Simulation summary

| crystal | space group | functional | remark | highest Γ-point phonon frequency [1/cm] |
|---|---|---|---|---|
| Li2TaNbO6 | R3, No. 146 | r²SCAN | without LO-TO splitting | 902 |